Calculated properties

NaCa$_{3}$V$_{4}$O$_{12}$ [R$\bar{3}$] was studied in r2SCAN (remark: another spin order may be lower), where its total spin moment per formula unit equals 3.0 μB. Within r2SCAN, Li5YbMgBi3 [I4mm] (remark: the magnetic order is undecided) is found to have a total spin moment per formula unit of 0.16 μB.